Simulation summary

DFT-r2SCAN gives the Rb-K-In-Pb compound RbKIn2Pb2 (space group #99) a computed band gap of 0.00 eV. B1WC predicts that Ge2BiGaTe5 (space group #8) (at the lattice parameters of Ge2BiSbTe5) has a computed band gap of 0.83 eV.